DFT results

monoclinic InSe was studied in rev-vdW-DF2, where its magnetic moment per formula unit equals 0.00 μB.
Rb5AlO4 (Pbca) was studied in DFT (r2SCAN), where its magnetic moment per formula unit equals 0.00 μB.
ZrTiF6 (Fm-3m) was studied in SOGGA (remark: not the ground state), where its magnetic moment per formula unit equals 2.0 μB.
KRh2As2 (I4/mmm) was studied in r2SCAN+rVV10, where its magnetic moment per formula unit equals 0.00 μB.
CsKFe4O7 (F-43m) was studied in DFT (r2SCAN), where its magnetic moment per formula unit equals 0.00 μB.
Within r2SCAN+U, TiNb3O6 (R-3) is found to have a magnetic moment per formula unit of 0.00 μB.
TiSi2O6 (Fdd2) was studied in DFT (r2SCAN), where its magnetic moment per formula unit equals 0.00 μB.
SrThRu4 (P-3m1) was studied in DFT-PBE, where its magnetic moment per formula unit equals 0.00 μB.